Simulation summary

Crystal & Space group & Case & Theory & Remark & Result \\
\hline
Bi$_{2}$SeO$_{6}$ & Ccce, orthorhombic & - & DFT (r2SCAN) & doubtful & hole effective mass (harmonic mean over directions) 1.635 m_e \\
DyRhBi & P-62m, hexagonal & - & DFT (r2SCAN) & - & volume 22 Å3/atom \\
Ag$_{6}$ZnGa$_{5}$ & C2/m, monoclinic & - & GAM & - & computed E$_{g}$ 0.0 eV \\
AgNiFeF$_{6}$ & P-31c, trigonal & T = 300 K & r²SCAN+U & - & κ$_{L}$ along a 2.4 W m-1 K-1; κ$_{L}$ along b 2.4 W m-1 K-1; c-axis phonon thermal conductivity k$_{ph}$ 1.1 W m-1 K-1 \\